Rh₂NbYSb₂ [Pmn2₁, No. 31] by DFT-r2SCAN => effective longitudinal optical phonon frequency 27 meV
Sc₂CdS₄ [R3̄m, No. 166] by vdW-DF-C09 => average electron effective mass 0.83 m_0
CaCsHF₂ [P4/mmm, No. 123], Ca-site Na, 1 in every 6 substituted by optB88-vdW (remark: doubtful: the moment doesn't fit the electron count, so bands are partly filled on this k-mesh) => net spin magnetisation per cell 0.789 μB, largest on-site spin moment 0.243 μB
NbHf₃B₄ [Amm2, No. 38] by DFT-r2SCAN => ε2^inter(0.5 eV) 18, ε2^inter(0.75 eV) 15, ε2^inter(1 eV) 13, ε2^inter(1.25 eV) 13, ε2^inter(1.5 eV) 13, ε2^inter(2 eV) 18
ordered BeSnAs₁.₅P₀.₅ [C2, No. 5], electrons in the conduction band by r2SCAN + SOC (remark: The undoped crystal's own electrons and holes change the coefficient by 10 μV/K or more up to 10¹⁸ per cm³ at 900 K, and the second set's often at heavier doping and lower temperature too. Those values hang on the gap, and on giving electrons and holes the same relaxation time. r2SCAN usually makes a gap too narrow. HSE06 gives these bands a gap of 1.26 eV) => thermopower at 600 K for a doping level of 1e+18 cm⁻³ -546 uV/K, thermopower at 600 K for a doping level of 1e+19 cm⁻³ -350 uV/K, thermopower at 600 K for a doping level of 1e+20 cm⁻³ -174 uV/K, thermopower at 600 K for a doping level of 1e+21 cm⁻³ -94 uV/K
Li₂NaSb [Fm3̄m, No. 225] by MS2 => V/N 19 Å³ per atom
Zr5Rh4Cu [P4/mmm] by DFT-r2SCAN => formation energy -0.7 eV/atom
K4AcPu3O12 [I4/mmm] by DFT-r2SCAN => ΔE_hull 45 meV per atom, cohesive energy 5.25 eV/atom, crystallographic density Dx 6.52 g/cm^3, ΔHf (incl. SOC) -2.775 eV/atom
Sn₃Ag₂Ca [Immm, No. 71], 119Sn Mössbauer effect by DFT-r2SCAN => mean isomer shift δ with respect to CaSnO₃ or SnO₂ 2.40 mm/s
GaKSe₂ [I4̄m2, No. 119] by r2SCAN+rVV10 => crystallographic density Dx 4.30 g/cm^3, energy above the lowest-energy combination of other phases 64 meV per atom, cohesive energy 3.41 eV/atom
CaF₂(111) covered by SnS₂(0001) by r2SCAN+rVV10 with HSE06 band edges => valence band offset ΔEv (positive if lower in the substrate) 1.92 eV, conduction band offset ΔEc (positive if lower in the substrate) -5.28 eV
Ti2Fe3Sn [P63/mmc] by DFT-r2SCAN => ρλ product along the least favorable axis 33.6 ×10⁻¹⁶ Ω m², current spin polarisation P 49 %